Computed values

V₃N₂ in No. 167, isolated Cu impurity / DFT-r2SCAN / enthalpy of solution of Cu 2.19 eV / enthalpy of solution of Cu at saturation 2.19 eV / volume change per Cu solute atom 0.8 Å³ / enthalpy of solution at saturation relative to that from the pure element 0.00 eV
GaAsSb (68.75% Sb)/InAlAs (37.5% In), pseudomorphic on InP(001) / HSE06+SOC / conduction-band edge of In₀.₃₇₅Al₀.₆₂₅As above that of GaAs₀.₃₁₂₅Sb₀.₆₈₇₅ 0.076 eV / valence-band edge of GaAs₀.₃₁₂₅Sb₀.₆₈₇₅ above that of In₀.₃₇₅Al₀.₆₂₅As 0.883 eV / calculated bandgap of GaAs₀.₃₁₂₅Sb₀.₆₈₇₅ 0.652 eV / calculated bandgap of In₀.₃₇₅Al₀.₆₂₅As 1.611 eV
YAg2Zn in Cmcm / DFT-r2SCAN / width of the photon-energy range with hyperbolic dispersion 0.00 eV / average interband contribution to Im(ε) in the 800–2500 nm range 40
ordered In₀.₂Ga₀.₆Al₀.₂As₀.₄Sb₀.₆ in No. 8 / DFT-PBEsol / E_f -0.16 eV per atom